Computed values

wurtzite ZnO (P6_3mc), uniaxial strain ∥ [0001]: +1% by GW (G0W0@PBE) => theoretical E_g 1.80 eV [measured: unstrained ZnO (P63mc): band gap = 3.2 eV (300 K)]
orthorhombic Be2PoTe (Pmc2_1) by HSE06 => theoretical E_g 2.39 eV